Computed values

When SrCuPu<sub>2</sub>N<sub>4</sub> (Cmcm, #63) is calculated with r2SCAN, the sizes of spin moments (with spin-orbit coupling, Cu) is 0.16 μB, the sizes of spin moments (with spin-orbit coupling, Pu) is 3.23 μB, the sizes of spin moments (with spin-orbit coupling, N) is 0.20 μB and the net spin moment (with spin-orbit coupling) is 6.70 μB per formula unit.
When FeRuIr3 (C2/m) is calculated with r2SCAN, the sizes of spin moments (with spin-orbit coupling, Fe) is 3.03 μB.
We ran r2SCAN on MgRuTeO<sub>6</sub> (P4<sub>2</sub>nm, #102) and found that its sizes of spin moments (with spin-orbit coupling, Ru) is 1.14 μB.
When Na2CaNpSe4 (P2/m) is calculated with r²SCAN+rVV10, the sizes of spin moments (with spin-orbit coupling, Np) is 2.89 μB.
When Sr<sub>2</sub>MnSnCl<sub>8</sub> (P2/m, #10) is calculated with r²SCAN+U+rVV10, the sizes of spin moments (with spin-orbit coupling, Mn) is 4.52 μB.
When β-YbBO<sub>3</sub> is calculated with r2SCAN, the sizes of spin moments (with spin-orbit coupling, Yb) is 0.86 μB and the net spin moment (with spin-orbit coupling) is 0.92 μB per formula unit.
We ran r²SCAN+U on CsNpBr<sub>4</sub> (Cmcm, #63) and found that its sizes of spin moments (with spin-orbit coupling, Np) is 3.61 μB.
When Mn(NH<sub>3</sub>)<sub>2</sub>I<sub>2</sub> (C2/m, #12) is calculated with r²SCAN+U+rVV10, the sizes of spin moments (with spin-orbit coupling, Mn) is 4.19 μB.
We ran r²SCAN+rVV10 on CsCoScTe<sub>3</sub> (Cmcm, #63) and found that its sizes of spin moments (with spin-orbit coupling, Co) is 2.20 μB.
We ran r²SCAN+rVV10 on Pu<sub>2</sub>Ti<sub>2</sub>O<sub>5</sub>Te<sub>2</sub> (I4/mmm, #139) and found that its sizes of spin moments (with spin-orbit coupling, Pu) is 4.13 μB, its sizes of spin moments (with spin-orbit coupling, Ti) is 0.20 μB and its net spin moment (with spin-orbit coupling) is 9.78 μB per formula unit.
When Ti3Au2Al (P4/mmm) is calculated with r2SCAN, the sizes of spin moments (with spin-orbit coupling, Ti) is 0.77 μB and the net spin moment (with spin-orbit coupling) is 0.80 μB per formula unit.
When MnScSn<sub>2</sub>Te<sub>5</sub> (Cmc2<sub>1</sub>, #36) is calculated with r²SCAN+rVV10, the sizes of spin moments (with spin-orbit coupling, Mn) is 4.13 μB and the net spin moment (with spin-orbit coupling) is 4.40 μB per formula unit.
When LiAc<sub>2</sub>WO<sub>6</sub> (P2<sub>1</sub>/c, #14) is calculated with r²SCAN+U, the sizes of spin moments (with spin-orbit coupling, W) is 0.42 μB.
We ran r²SCAN+U on CsSnMoF<sub>6</sub> (Imma, #74) and found that its sizes of spin moments (with spin-orbit coupling, Mo) is 1.72 μB.
When Hf<sub>2</sub>Fe<sub>5</sub>AlB<sub>2</sub> (P4/mbm, #127) is calculated with r2SCAN, the sizes of spin moments (with spin-orbit coupling, Hf) is 0.22 μB and the net spin moment (with spin-orbit coupling) is 4.89 μB per formula unit.
We ran r²SCAN+U+rVV10 on PbVBr<sub>4</sub> (C2/m, #12) and found that its sizes of spin moments (with spin-orbit coupling, V) is 2.61 μB and its net spin moment (with spin-orbit coupling) is 3.00 μB per formula unit.
When MnNp<sub>2</sub>N<sub>3</sub> (Immm, #71) is calculated with r2SCAN, the sizes of spin moments (with spin-orbit coupling, Mn) is 2.47 μB, the sizes of spin moments (with spin-orbit coupling, Np) is 2.67 μB and the net spin moment (with spin-orbit coupling) is 3.54 μB per formula unit.
When C2H7O8P2Yb (P-1) is calculated with r²SCAN+rVV10, the sizes of spin moments (with spin-orbit coupling, Yb) is 0.87 μB and the net spin moment (with spin-orbit coupling) is 0.92 μB per formula unit.
We ran r²SCAN+rVV10 on Rb2Sc2NpS6 (C2/m) and found that its sizes of spin moments (with spin-orbit coupling, Np) is 2.76 μB.
When K2PuSnBr8 (P2/m, No. 10) is calculated with r²SCAN+rVV10, the sizes of spin moments (with spin-orbit coupling, Pu) is 4.15 μB.
When Sr<sub>2</sub>NiIrO<sub>6</sub> (P1, #1) is calculated with r²SCAN+U, the sizes of spin moments (with spin-orbit coupling, Ni) is 1.68 μB, the sizes of spin moments (with spin-orbit coupling, Ir) is 1.05 μB and the sizes of spin moments (with spin-orbit coupling, O) is 0.17 μB.
When EuPtAs (I4<sub>1</sub>md, #109) is calculated with r2SCAN, the sizes of spin moments (with spin-orbit coupling, Eu) is 6.69 μB.
We ran r2SCAN on CsNpBS<sub>4</sub> (P2<sub>1</sub>/m, #11) and found that its sizes of spin moments (with spin-orbit coupling, Np) is 2.77 μB and its net spin moment (with spin-orbit coupling) is 2.87 μB per formula unit.
When Tl2Y2PaS6 (C2/m) is calculated with r²SCAN+rVV10, the sizes of spin moments (with spin-orbit coupling, Pa) is 0.81 μB and the net spin moment (with spin-orbit coupling) is 0.93 μB per formula unit.
We ran r²SCAN+U on HfVF<sub>6</sub> (Fm-3m, #225) and found that its sizes of spin moments (with spin-orbit coupling, V) is 2.27 μB.
When WCr<sub>2</sub>Ga (P4/mmm, #123) is calculated with r2SCAN, the sizes of spin moments (with spin-orbit coupling, W) is 0.70 μB, the sizes of spin moments (with spin-orbit coupling, Cr) is 1.86 μB and the net spin moment (with spin-orbit coupling) is 2.88 μB per formula unit.
When TaNiIrAl (I-4m2) is calculated with r2SCAN, the sizes of spin moments (with spin-orbit coupling, Ni) is 0.66 μB and the net spin moment (with spin-orbit coupling) is 1.00 μB per formula unit.
We ran r²SCAN+rVV10 on Tl2UTe3 (C2/m, No. 12) and found that its sizes of spin moments (with spin-orbit coupling, U) is 2.09 μB.
We ran r²SCAN+U on NaNp2Cl8 (C2/m) and found that its sizes of spin moments (with spin-orbit coupling, Np) is 3.12 μB and its net spin moment (with spin-orbit coupling) is 6.75 μB per formula unit.
We ran r2SCAN on ZrFe6Sn6 (P6/mmm) and found that its sizes of spin moments (with spin-orbit coupling, Fe) is 2.71 μB.
We ran r2SCAN on PuCoGeH2 (Cmcm) and found that its sizes of spin moments (with spin-orbit coupling, Pu) is 4.02 μB, its sizes of spin moments (with spin-orbit coupling, Co) is 0.94 μB and its net spin moment (with spin-orbit coupling) is 5.77 μB per formula unit.
When Ba<sub>3</sub>In<sub>2</sub>OsO<sub>9</sub> (Immm, #71) is calculated with r2SCAN, the sizes of spin moments (with spin-orbit coupling, Os) is 0.83 μB and the net spin moment (with spin-orbit coupling) is 1.91 μB per formula unit.